Simulation summary

According to r2SCAN, hexagonal YPdAs (P63mc) has a cell volume per atom of 19.9 Å3/atom.

According to r2SCAN+rVV10, triclinic Cs2CuI8 (P-1) has a cell volume per atom of 42.6 Å3/atom.